Computed values

Crystal	Space group	Case	Method	Remark	Result
orthorhombic AlGaZnO4	Imma, No. 74	-	r2SCAN shifted to the HSE06 gap	-	refractive index for 589 nm light polarised parallel to the a-axis 1.82; refractive index along the b axis at 589 nm 1.84; refractive index along the c axis at 589 nm 1.83
orthorhombic MnBa2Se3	Pnma, No. 62	-	r2SCAN+rVV10	-	bulk-to-shear modulus ratio 1.78; vl 3.76 km/s; transverse sound velocity 2.13 km/s; vm 2.37 km/s; ΘD 227 K; κ_min 0.46 W/(m K)
monoclinic Au2NiF8(010) surface	P21/c, No. 14	F-terminated, with AuF2 (out of AuF3), F (out of AuF3) and Ni beneath	r2SCAN+U	-	surface energy γ 0.33 J/m2
KAlH4P4O14	P-1	electrons	HSE06 with spin–orbit coupling	-	(PF/τ)_max (300 K) 3.0 ×10¹⁰ W/(m K² s); (PF/τ)_max (600 K) 8.4 ×10¹⁰ W/(m K² s); (PF/τ)_max (900 K) 15 ×10¹⁰ W/(m K² s)
tetragonal Al3Os	P42/mnm, No. 136	-	r²SCAN	-	magnetization M 0.00 μ_B/atom
orthorhombic Ca2SrTe3	Immm, No. 71	p-type conduction	r2SCAN with spin–orbit coupling	-	(PF/τ)_max (300 K) 5.1 ×10¹⁰ W/(m K² s); (PF/τ)_max (600 K) 14 ×10¹⁰ W/(m K² s); (PF/τ)_max (900 K) 24 ×10¹⁰ W/(m K² s)
monoclinic SnCuTbS3	P21/m, No. 11	-	r²SCAN	4f levels left out	formation energy relative to the convex hull 31 meV/atom; density 5.46 g/cc; ΔEf with SOC -1.204 eV/atom
orthorhombic ZnPd6Ni2	Fmmm, No. 69	-	r²SCAN	-	Zn quadrupolar coupling magnitude 2.87 MHz; highest nuclear quadrupole resonance frequency of zinc 0.861 MHz
hexagonal Pt3Pa(0001) surface	P63/mmc, No. 194	-	r²SCAN	-	r²SCAN adsorption energy of H -0.28 eV; r²SCAN adsorption energy of S -1.56 eV; hydrogen adsorption energy minus sulfur adsorption energy with the r2SCAN meta-GGA functional 1.28 eV
Sr2CuInO3S	P4/nmm	-	GGA-PBEsol	-	minimum optical phonon frequency ω_min at the Γ point (imaginary modes negative) -61.32 cm-1
orthorhombic Cu2SiSe3	Cmc21, No. 36	-	SCAN	doubtful: it includes the strain energy of another functional's geometry	ΔEf -0.32 eV/atom
orthorhombic Zn9Pd2Y3(121) surface	Immm, No. 71	-	r²SCAN	-	surface energy γ 1.36 J/m2